First-principles data

Task: estimate the DFT (r2SCAN) result for Ga8As7N (F-43m) (T/K = 300).
Answer: cubic anharmonic force as a percentage of the harmonic force at classical thermal displacements 16, percentage of the inverse lifetime of heat-carrying phonons due to four-phonon collisions 8 and percentage contribution of tunneling to thermal conductivity 2

Q: What does DFT (r2SCAN) give for thoreaulite (SnTa2O6) (T/K = 600)?
A: The cubic anharmonic force as a percentage of the harmonic force at classical thermal displacements is 21, the percentage of the inverse lifetime of heat-carrying phonons due to four-phonon collisions is 24 and the percentage contribution of tunneling to thermal conductivity is 37.

Q: What does r2SCAN+U give for In2MoSbO8 (Cmmm) (T/K = 300)?
A: The cubic anharmonic force as a percentage of the harmonic force at classical thermal displacements is 14, the percentage of the inverse lifetime of heat-carrying phonons due to four-phonon collisions is 6 and the percentage contribution of tunneling to thermal conductivity is 2.

Task: estimate the r2SCAN+rVV10 result for low-temperature germanium disulfide (Fdd2) (T/K = 600).
Answer: cubic anharmonic force as a percentage of the harmonic force at classical thermal displacements 22, percentage of the inverse lifetime of heat-carrying phonons due to four-phonon collisions 44 and percentage contribution of tunneling to thermal conductivity 44